Ga5PAs3Sb in R3m was studied in PET-OMat-S (machine-learned potential), where its conventional cell volume (hexagonal axes) equals 732.0 Å³ and its number of formula units Z equals 3.
Within DFT (PBEsol), Sn3Si2Ge in Imm2 is found to have a conventional cell volume of 327.3 Å³ and a number of formula units Z of 2.
Within DFT (PBEsol), rhombohedral Ga₄AlN₂P₃ in R3m, #160 is found to have a conventional cell volume (hexagonal axes) of 487.5 Å³ and a number of formula units Z of 3.
Within DFT (PBEsol), tetragonal hafnium zirconium titanium phosphide (HfZrTi₂P₂) in I4mm, #107 is found to have a conventional cell volume of 189.9 Å³, a number of atoms in the cell of 12 and a volume per atom of 15.82 Å³.
monoclinic La₈(CN₂)₁₁I₂ in C2/m, #12 was studied in r²SCAN+rVV10, where its conventional cell volume (Z = 2) equals 1346 Å³.
Within r2SCAN meta-GGA, orthorhombic hafnium aluminum silicide (Hf₂AlSi₂) in Immm, #71 is found to have a conventional cell volume of 165.9 Å³ and a number of formula units Z of 2.
Mn2Fe2Co in Cm was studied in MEAM (force field), where its conventional cell volume (10 atoms) equals 118.1 Å³.
trigonal PtOTe in P3m1, #156 was studied in rev-vdW-DF2, where its conventional cell volume (3 atoms) equals 49.56 Å³.
Within r2SCAN meta-GGA, cubic Ta-Al-Co compound TaAlCo₄ in F-43m, #216 is found to have a conventional cell volume (24 atoms) of 283.9 Å³.
Within rev-vdW-DF2, SnPb2SeTe2 in P3m1 is found to have a conventional cell volume of 192.0 Å³, a number of atoms in the cell of 6 and a volume per atom of 32.00 Å³.
Within DFT (PBEsol), tetragonal nickel gallate in I4/mmm, #139 (remark: doubtful) is found to have a conventional cell volume of 142.6 Å³ and a number of atoms in the cell of 14.
tetragonal lithium yttrium sulfide (LiYS₂) in I4₁/amd, #141 was studied in DFT (PBEsol), where its conventional cell volume equals 317.5 Å³ and its number of formula units Z equals 4.
In2S3 in P-31m was studied in r²SCAN+rVV10, where its conventional cell volume equals 499.2 Å³ and its number of atoms in the cell equals 20.
Within r2SCAN meta-GGA, trigonal calcium copper sulfide (Ca₅Cu₄S₇) in P-3m1, #164 is found to have a conventional cell volume of 311.5 Å³, a number of atoms in the cell of 16 and a volume per atom of 19.47 Å³.
trigonal strontium magnesium copper germanide (SrMgCu₂Ge₂) in P-3m1, #164 was studied in PET-OMAD-S (machine-learned potential), where its conventional cell volume (6 atoms) equals 110.8 Å³ and its volume per atom equals 18.47 Å³.
orthorhombic niobium boride (Nb₃B₄) in Immm, #71 was studied in r²SCAN+D3(BJ)-ATM, where its conventional cell volume equals 145.4 Å³ and its number of formula units Z equals 2.
Within r2SCAN meta-GGA, monoclinic cesium thorium gold telluride (Cs₂ThAu₂Te₄) in C2/m, #12 is found to have a conventional cell volume of 705.2 Å³, a number of atoms in the cell of 18 and a volume per atom of 39.18 Å³.
Within r²SCAN+rVV10, Rb2Li2ThS4 in C2/m is found to have a conventional cell volume (18 atoms) of 453.2 Å³ and a volume per atom of 25.18 Å³.
monoclinic lithium nickel oxide (LiNi₃O₄) in C2/m, #12 was studied in r²SCAN+U, where its conventional cell volume (Z = 4) equals 282.2 Å³.
Bi2O2Se in I4/mmm was studied in mBEEF, where its conventional cell volume (10 atoms) equals 186.4 Å³ and its volume per atom equals 18.64 Å³.
Within DFT (PBE), tetragonal Ti-In compound TiIn in P4/mmm, #123 is found to have a conventional cell volume (2 atoms) of 38.47 Å³.
orthorhombic Cs₂Ru₄As₃P in Amm2, #38 was studied in DFT (PBEsol), where its conventional cell volume (20 atoms) equals 463.4 Å³ and its volume per atom equals 23.17 Å³.
orthorhombic Ca-Pd-Au compound Ca₆Pd₅Au in Immm, #71 was studied in r2SCAN meta-GGA, where its conventional cell volume equals 523.9 Å³ and its number of atoms in the cell equals 24.
L12 ScPt₃ in Pm-3m, #221 was studied in AM05, where its conventional cell volume (4 atoms) equals 61.44 Å³.